DFT results

With r²SCAN, we obtain for Sc3PbB (Pm-3m) an energy above the ground-state hull of 0.0 meV per atom, an E_coh of 4.85 eV atom⁻¹, a total density of states (TDOS) at E_F of 0.22 per eV per atom, a γ_band of 2.60 mJ/(mol K²), a crystallographic density D_x of 5.75 g/cm3 and a formation energy with SOC of -0.630 eV atom⁻¹.
Calculations on ZrBi4 (I-42m, tetragonal) with r²SCAN+rVV10 yield an energy above the ground-state hull of 116 meV per atom, an E_coh of 3.35 eV atom⁻¹, a total density of states (TDOS) at E_F of 0.53 per eV per atom, a γ_band of 6.25 mJ/(mol K²), a crystallographic density D_x of 10.23 g/cm3 and a formation energy with SOC of -0.097 eV atom⁻¹.
With r²SCAN, we obtain for Y3Zn9In2 (Immm, orthorhombic) an energy above the ground-state hull of 42 meV per atom, an E_coh of 2.56 eV atom⁻¹, a total density of states (TDOS) at E_F of 0.37 per eV per atom, a γ_band of 12.0 mJ/(mol K²) and a crystallographic density D_x of 6.84 g/cm3.
Calculations on Ba2Pt6InGa (R-3m, rhombohedral) with r²SCAN yield an energy above the ground-state hull of 73 meV per atom, an E_coh of 5.07 eV atom⁻¹, a total density of states (TDOS) at E_F of 0.20 per eV per atom, a γ_band of 4.7 mJ/(mol K²), a crystallographic density D_x of 11.71 g/cm3 and a formation energy with SOC of -0.698 eV atom⁻¹.
With r²SCAN+U+rVV10, we obtain for Cs3Cr2Cl7 (I4/mmm, tetragonal) an energy above the ground-state hull of 20 meV per atom, a total density of states (TDOS) at E_F of 0.21 per eV per atom, a γ_band of 6.0 mJ/(mol K²) and a crystallographic density D_x of 3.68 g/cm3.
With r²SCAN, we obtain for Hf3Pd4Zn4 (Immm, orthorhombic) an energy above the ground-state hull of 94 meV per atom, an E_coh of 4.25 eV atom⁻¹, a total density of states (TDOS) at E_F of 0.59 per eV per atom, a γ_band of 15.4 mJ/(mol K²), a crystallographic density D_x of 11.43 g/cm3 and a formation energy with SOC of -0.491 eV atom⁻¹.
With r²SCAN, we obtain for Ni2TiGa (P63/mmc, hexagonal) an energy above the ground-state hull of 34 meV per atom, an E_coh of 4.73 eV atom⁻¹, a total density of states (TDOS) at E_F of 0.64 per eV per atom, a γ_band of 6.00 mJ/(mol K²) and a crystallographic density D_x of 7.50 g/cm3.
Calculations on SrCa6Mg (Amm2, orthorhombic) with r²SCAN yield an energy above the ground-state hull of 47 meV per atom, an E_coh of 1.98 eV atom⁻¹, a total density of states (TDOS) at E_F of 0.56 per eV per atom, a γ_band of 10.64 mJ/(mol K²) and a crystallographic density D_x of 1.75 g/cm3.
With r²SCAN, we obtain for BaInSn (P63/mmc, hexagonal) an energy above the ground-state hull of 0.0 meV per atom, an E_coh of 3.27 eV atom⁻¹, a total density of states (TDOS) at E_F of 0.21 per eV per atom, a γ_band of 1.53 mJ/(mol K²), a crystallographic density D_x of 5.87 g/cm3 and a formation energy with SOC of -0.706 eV atom⁻¹.
With r²SCAN+rVV10, we obtain for SrCa3Sb3 (P213, cubic) an energy above the ground-state hull of 48 meV per atom, an E_coh of 3.61 eV atom⁻¹, a total density of states (TDOS) at E_F of 0.76 per eV per atom, a γ_band of 12.46 mJ/(mol K²), a crystallographic density D_x of 4.35 g/cm3 and a formation energy with SOC of -1.190 eV atom⁻¹.
Calculations on CaCrNiP2 (I-4m2, tetragonal) with r²SCAN yield an energy above the ground-state hull of 34 meV per atom, an E_coh of 4.25 eV atom⁻¹, a total density of states (TDOS) at E_F of 0.25 per eV per atom, a γ_band of 2.95 mJ/(mol K²) and a crystallographic density D_x of 4.32 g/cm3.
Calculations on Ce4Pd12Sn25 (Im-3, cubic) with r²SCAN yield an energy above the ground-state hull of 10 meV per atom, an E_coh of 4.07 eV atom⁻¹, a total density of states (TDOS) at E_F of 0.34 per eV per atom, a γ_band of 33.2 mJ/(mol K²) and a crystallographic density D_x of 8.42 g/cm3.
With r²SCAN+U+rVV10, we obtain for Cu2CoCl5 (Cm, monoclinic) an energy above the ground-state hull of 97 meV per atom, a total density of states (TDOS) at E_F of 0.03 per eV per atom, a γ_band of 0.56 mJ/(mol K²) and a crystallographic density D_x of 3.49 g/cm3.
With r²SCAN+rVV10, we obtain for Sr6P3F (Cmc21, orthorhombic) an energy above the ground-state hull of 103 meV per atom, an E_coh of 3.83 eV atom⁻¹, a total density of states (TDOS) at E_F of 0.33 per eV per atom, a γ_band of 7.7 mJ/(mol K²) and a crystallographic density D_x of 3.40 g/cm3.
With r²SCAN, we obtain for Y2Ru4Ge3P (P4mm) an energy above the ground-state hull of 1 meV per atom, an E_coh of 5.68 eV atom⁻¹, a total density of states (TDOS) at E_F of 0.43 per eV per atom, a γ_band of 10.2 mJ/(mol K²) and a crystallographic density D_x of 8.08 g/cm3.
With r²SCAN, we obtain for ScMn2 (Cmcm, orthorhombic) an energy above the ground-state hull of 7 meV per atom, an E_coh of 3.63 eV atom⁻¹, a total density of states (TDOS) at E_F of 0.76 per eV per atom, a γ_band of 5.37 mJ/(mol K²) and a crystallographic density D_x of 5.12 g/cm3.
With r²SCAN, we obtain for Heusler Fe2CrGa an energy above the ground-state hull of 189 meV per atom, an E_coh of 3.83 eV atom⁻¹, a total density of states (TDOS) at E_F of 0.53 per eV per atom, a γ_band of 4.96 mJ/(mol K²) and a crystallographic density D_x of 7.94 g/cm3.
Calculations on Y2AgSe (R-3m, rhombohedral) with r²SCAN+rVV10 yield an energy above the ground-state hull of 93 meV per atom, an E_coh of 4.74 eV atom⁻¹, a total density of states (TDOS) at E_F of 0.62 per eV per atom, a γ_band of 5.88 mJ/(mol K²) and a crystallographic density D_x of 6.06 g/cm3.
Calculations on La8CoRhPt2 (P2/m) with r²SCAN yield an energy above the ground-state hull of 86 meV per atom, an E_coh of 4.97 eV atom⁻¹, a total density of states (TDOS) at E_F of 0.72 per eV per atom, a γ_band of 20.3 mJ/(mol K²), a crystallographic density D_x of 7.11 g/cm3 and a formation energy with SOC of -0.543 eV atom⁻¹.
Calculations on NbCoNiRu (Pmmm) with r²SCAN yield an energy above the ground-state hull of 27 meV per atom, an E_coh of 5.72 eV atom⁻¹, a total density of states (TDOS) at E_F of 0.54 per eV per atom, a γ_band of 5.12 mJ/(mol K²) and a crystallographic density D_x of 9.94 g/cm3.
With r²SCAN, we obtain for TlAgHg2F8 (Pmmm) an energy above the ground-state hull of 18 meV per atom, an E_coh of 2.74 eV atom⁻¹, a total density of states (TDOS) at E_F of 0.17 per eV per atom, a γ_band of 4.7 mJ/(mol K²), a crystallographic density D_x of 8.43 g/cm3 and a formation energy with SOC of -1.639 eV atom⁻¹.
With r²SCAN, we obtain for Ca2IrIn3 (P63/mmc, hexagonal) an energy above the ground-state hull of 41 meV per atom, an E_coh of 3.62 eV atom⁻¹, a total density of states (TDOS) at E_F of 0.45 per eV per atom, a γ_band of 6.42 mJ/(mol K²), a crystallographic density D_x of 7.40 g/cm3 and a formation energy with SOC of -0.545 eV atom⁻¹.
Calculations on MnCu5Zn8 (C2, monoclinic) with r²SCAN yield an energy above the ground-state hull of 79 meV per atom, an E_coh of 2.51 eV atom⁻¹, a total density of states (TDOS) at E_F of 0.24 per eV per atom, a γ_band of 7.8 mJ/(mol K²) and a crystallographic density D_x of 7.87 g/cm3.
Calculations on SrLaCuGe3 (Fmmm, orthorhombic) with r²SCAN yield an energy above the ground-state hull of 12 meV per atom, an E_coh of 4.25 eV atom⁻¹, a total density of states (TDOS) at E_F of 0.44 per eV per atom, a γ_band of 6.24 mJ/(mol K²) and a crystallographic density D_x of 6.08 g/cm3.